Simulation summary

Compound	Symmetry	Case	Functional	Result
LiPdPtGa	I-4m2	-	DFT (r2SCAN)	electrons per atom (filled shells, Pd 4d) 9.4; band centre from the Fermi level (filled shells, Pd 4d) -3.37 eV; electrons per atom (filled shells, Pt 5d) 9.1; band centre from the Fermi level (filled shells, Pt 5d) -3.48 eV; electrons per atom (filled shells, Ga 4s) 1.2; band centre from the Fermi level (filled shells, Ga 4s) -7.34 eV
double perovskite Ca2CrTaO6	-	-	r²SCAN+U	largest spin moment within a sphere 2.40 μB; mean spin splitting in the top 1 eV of filled states 0.012 eV; mean spin splitting in the bottom 1 eV of empty states 0.020 eV; best other order less best altermagnet 0.2 meV per magnetic atom
BaCu2O4	I41/a	-	DFT (r2SCAN)	distance to the next valence band 0.00 eV
BeO(10-10) covered by IrSi(011)	-	-	r²SCAN+rVV10	shortest distance across 1.77 Å; interface dipole 0.995 eV
LiPdGaO4	Imma	-	DFT (r2SCAN)	elastic constant (C44) 86.2 GPa; elastic constant (C55) 80.2 GPa; elastic constant (C66) 50.8 GPa
HfO2	Pca21	Mg–Y defect pair (MgHf–YHf)	DFT (r2SCAN)	metastable transition level above valence band (-1/-2) 0.83 eV; metastable transition level above valence band (-2/-3) 0.69 eV
ordered HfVGe0.5Si0.5	P4mm	-	DFT (r2SCAN)	calculated band gap 0.00 eV
NdB3O6	C2/c	at 600 K	DFT (r2SCAN)	frequency below which heat is carried (50%) 111 cm-1; frequency below which heat is carried (90%) 808 cm-1
Tl2UOs3O12	R-3m	-	hybrid DFT (HSE06)	sizes of the largest moments within atomic spheres (Os) 1.08 μB
TlPbUBr6	P-31c	-	r²SCAN+U	net magnetic moment 0.33 μB per atom
ScF3	Pm-3m	-	DFT (r2SCAN)	electron density of states mass 7.5 m_e; effective density of conduction states at 300 K 5.1e+20 per cm³; distance to the next conduction band 0.00 eV; hole mass 4.1 m_e; hole density of states mass 17 m_e; effective density of valence states at 300 K 1.8e+21 per cm³
SrHfPt2	P4/mmm	-	DFT (r2SCAN)	field gradient Vzz (Sr) -9.25 ×10²¹ V/m²; field gradient's asymmetry (Sr) 0.00; quadrupole coupling size (Sr) 68.2 MHz; highest NQR line (Sr) 11.4 MHz; field gradient's asymmetry (Hf) 0.00
Y2NCl3	Pbcn	-	DFT (r2SCAN)	electron Frohlich coupling 3.37; electron polaron binding 147 meV; electron polaron mass 2.6 m_e; mean longitudinal polar phonon 42 meV
WPt8	I4/mmm	-	BEEF-vdW	volume 15.9 Å³ per atom
TiMnH	P4/mmm	u: 4.2, j: 0.57, double counting: fixed, bands: r2scan, kelvin: 600	r²SCAN+DMFT at 600 K with U = 4.2 eV, J = 0.57 eV and a fixed double counting, paramagnetic	paramagnet's gap by DMFT 0.0 eV; paramagnet's largest lasting local moment along one axis by DMFT 0.77 μB; largest instantaneous local moment along one axis by DMFT 2.01 μB
NaLiSi2O5·2H2O	C2/c	(100) surface	DFT (r2SCAN)	surface ionization energy 5.91 eV